{"compound": "CdGaPS", "space_group": "No. 160", "method": "DFT (r2SCAN)", "net spin moment [Bohr magnetons per atom]": 0.0}
{"compound": "TiVS4", "space_group": "No. 164", "system": "on the lattice of HfVS4", "method": "HISS", "net spin moment [Bohr magnetons per atom]": 0.2}
{"compound": "SrNi2Al9", "space_group": "No. 191", "system": "(11-20) surface plane, top layer half a layer of Al, then 2 Al and SrNi2Al3", "method": "DFT (r2SCAN)", "surface energy γ [J/m^2]": 1.2}
{"compound": "D022 TiAl3", "method": "DFT (r2SCAN)", "majority-minus-minority spin polarisation of the current [%]": 0.00, "ħω_p (minimum over directions) [eV]": 4.14, "ħω_p (largest principal component) [eV]": 4.54, "resistivity–mean free path product [10⁻¹⁶ Ω m²]": 14.4, "resistivity × electron MFP, best axis [10⁻¹⁶ Ω m²]": 14.1, "ρ × λ (worst-case axis) [10⁻¹⁶ Ω m²]": 14.9}
{"compound": "sodalite-type tetracalcium trialuminate (100) with a matlockite-type neodymium oxychloride (001) overlayer", "method": "r2SCAN+rVV10 with HSE06 band edges", "remark": "4f levels left out", "hole barrier from the film into the substrate [eV]": -0.82, "electron barrier from the substrate into the film [eV]": -0.48}
{"compound": "RbSmMo2O8", "space_group": "Pbcn", "system": "Sm vacancy", "method": "r2SCAN with HSE06 band edges", "remark": "further charges may be stable", "ZPL energy for electron capture by the -2 charge state [eV]": 2.61, "mean phonon energy Eph for capture of an electron by the -2 charge state [meV]": 65}
{"compound": "Mn3Ta2O8", "space_group": "I41/a", "method": "DFT (r2SCAN)", "formation enthalpy [eV/atom]": -2.6}
{"compound": "SrPtO3", "space_group": "No. 63", "method": "mBJ", "theoretical smallest direct gap [eV]": 1.937}
{"compound": "Sn5Ge3O8", "space_group": "P4mm", "system": "P4mm order with 50% unlike pairs", "method": "DFT (LDA)", "remark": "doubtful: it includes the strain energy of another functional's geometry", "formation enthalpy [eV/atom]": -1.4}
{"compound": "Sc2Ru3Sn", "space_group": "No. 164", "method": "DFT (r2SCAN)", "reflectance trough wavelength [nm]": 420, "dip reflectivity R_dip [%]": 41}
{"compound": "Os on BeTe(001)", "method": "r2SCAN with HSE06 band edges", "remark": "this method failed a lab check: a barrier's change between two contacts on one III–V crystal; this method failed a lab check: a barrier's change between two nitrides or other such compounds on Si or Ge", "n-type barrier height [eV]": 2.20, "p-type barrier height [eV]": 0.20}
{"compound": "CaN", "space_group": "No. 12", "method": "hybrid DFT (HSE06)", "theoretical bandgap [eV]": 1.3}
{"compound": "ZnBeTe2", "space_group": "No. 31", "system": "missing Be atom, in the growth that favours it most", "method": "r2SCAN+rVV10 with HSE06 band edges", "remark": "further charges may be stable", "formation energy with the Fermi level at midgap [eV]": -0.04}
{"compound": "Cs2AgIrCl6", "space_group": "P-3m1", "method": "hybrid DFT (HSE06)", "theoretical smallest direct gap [eV]": 3.451}
{"compound": "Cr2WN3", "space_group": "P63/mmc", "method": "hybrid DFT (HSE06)", "theoretical bandgap [eV]": 0.0}
{"compound": "H3AsO3", "space_group": "No. 146", "method": "hybrid DFT (HSE06)", "net spin moment [Bohr magnetons per atom]": 0.0}